Calculated properties

crystal & space group & case & functional & result \\
\hline
CoPd$_{3}$Cu$_{2}$(100) slab & P4/mmm & terminated by a half-occupied layer of CoCu$_{2}$, with 3 Pd beneath & r²SCAN & μ$_{loc}$ (topmost Co atoms) 2.24 μB \\
Ba$_{2}$FeNi$_{2}$N$_{2}$(110) slab & Cmce & BaNi-terminated, with N beneath & r²SCAN & μ$_{loc}$ (topmost Ni atoms) 0.63 μB; μ$_{loc}$ (topmost Fe atoms) 2.31 μB \\
Hf3Zr2Fe2 & C2/m & (001) surface, ending in Hf over Fe & r²SCAN & μ$_{loc}$ (topmost Fe atoms) 1.28 μB \\
MnAl$_{2}$Te$_{4}$(001) slab & I-42m & terminated by a half-occupied layer of Mn, with 2 Te beneath & r2SCAN+rVV10 & μ$_{loc}$ (topmost Mn atoms) 4.15 μB \\
CaV$_{4}$O$_{8}$(010) slab & Cm & CaV$_{4}$O$_{8}$-terminated, with CaV$_{4}$O$_{8}$ beneath & r²SCAN & μ$_{loc}$ (topmost V atoms) 0.66 μB \\
YCrWO$_{6}$(100) slab & Pna2$_{1}$ & terminated by a half-occupied layer of O, with a half-occupied layer of O, WO, Cr, O, Y, 2 O, 2 O, Y, O, Cr, WO, 2 O, 2 O and WO beneath & r2SCAN+U & μ$_{loc}$ (topmost Cr atoms) 2.30 μB \\
Ca$_{2}$Rh$_{3}$O$_{8}$(100) slab & C2/m & Ca-terminated, with 4 O beneath & r²SCAN & μ$_{loc}$ (topmost Rh atoms) 0.43 μB \\
LiSr$_{2}$Fe$_{2}$N$_{3}$(110) slab & C2/c & FeN-terminated, with Sr beneath & r²SCAN & μ$_{loc}$ (topmost Fe atoms) 2.59 μB \\
CsCrP2O7 & P21/c & (001) surface, ending in O over O and Cs & r2SCAN+U & μ$_{loc}$ (topmost Cr atoms) 2.33 μB \\
BaFe$_{2}$(P$_{2}$O$_{7}$)$_{2}$(001) slab & P-1 & terminated by a half-occupied layer of Ba, with O beneath & r2SCAN+U & μ$_{loc}$ (topmost Fe atoms) 3.96 μB \\
Rb$_{8}$Fe$_{2}$O$_{7}$(100) slab & P2$_{1}$/c & O-terminated, with Rb beneath & r2SCAN+U & μ$_{loc}$ (topmost Fe atoms) 3.62 μB \\
LaCoZn$_{2}$(100) slab & Cmcm & LaCoZn$_{2}$-terminated, with LaCoZn$_{2}$ beneath & r²SCAN & μ$_{loc}$ (topmost Co atoms) 0.86 μB \\
Li$_{2}$EuGeS$_{4}$(101) slab & I-42m & terminated by a half-occupied layer of Eu, with S beneath & r²SCAN & μ$_{loc}$ (topmost Eu atoms) 6.86 μB \\
BaCoN$_{3}$(010) slab & C2/m & BaCoN$_{3}$-terminated, with BaCoN$_{3}$ beneath & r²SCAN & μ$_{loc}$ (topmost Co atoms) 0.99 μB \\
Ba$_{2}$Ag$_{2}$NiO$_{2}$Se$_{2}$(103) slab & I4/mmm & terminated by a half-occupied layer of OSe$_{2}$, with BaAg beneath & r²SCAN & μ$_{loc}$ (topmost Ni atoms) 1.37 μB \\
EuRhGe3 & I4mm & (100) surface, ending in EuRhGe3 over EuRhGe3 & r²SCAN & μ$_{loc}$ (topmost Eu atoms) 6.82 μB \\
BaMnFeF7 & P21/c & (10-2) surface, ending in F over F, F and F & r2SCAN+U & μ$_{loc}$ (topmost Fe atoms) 4.00 μB; μ$_{loc}$ (topmost Mn atoms) 4.17 μB \\
Mn$_{3}$Au$_{11}$(20-1) slab & C2/m & terminated by a half-occupied layer of Au, with a half-occupied layer of Au, a half-occupied layer of Au, Au, Au and Mn beneath & r²SCAN & μ$_{loc}$ (topmost Mn atoms) 4.31 μB \\
VRh$_{2}$Zn(011) slab & Pmmm & VZn-terminated, with 2 Rh beneath & r²SCAN & μ$_{loc}$ (topmost V atoms) 1.43 μB \\
cubic NpPd$_{3}$(110) slab & - & terminated by a half-occupied layer of Pd, with NpPd beneath & r²SCAN & μ$_{loc}$ (topmost Np atoms) 3.62 μB \\
LaCoB$_{3}$O$_{7}$(221) slab & Cmme & terminated by 2 O, with B beneath & r2SCAN+U & μ$_{loc}$ (topmost Co atoms) 2.52 μB \\
In$_{3}$CrF$_{6}$(12-32) slab & R-3 & In-terminated, with F (out of InF$_{2}$), F, InF (out of InF$_{2}$), 2 F and F beneath & r2SCAN+U & μ$_{loc}$ (topmost Cr atoms) 2.38 μB \\
C28H28CuN14 & P-1 & (111) surface, ending in H over N (out of C2HN2), C, H (out of CH), C, HN2, C (out of CH), CHN, H, H, H, C2HN (out of C2HN2), CH, CH3 and C2H2 & r2SCAN+rVV10 & μ$_{loc}$ (topmost Cu atoms) 0.60 μB \\
Cs$_{2}$KCoF$_{6}$(110) slab & Immm & terminated by a half-occupied layer of Cs, with F beneath & r2SCAN+U & μ$_{loc}$ (topmost Co atoms) 3.11 μB \\